Simulation summary

## V3Te2 (I4/mmm), (001) face
r²SCAN+rVV10 results
E_vac − EF: 4.0 eV

## Ca2PtO4 (Cmmm), S substituting for O (4-fold site), 1 in 16
GGA-PBEsol results
calculated largest spacing between adjacent energy levels near the Fermi level: 1.097 eV
calculated occupied-unoccupied gap: 1.097 eV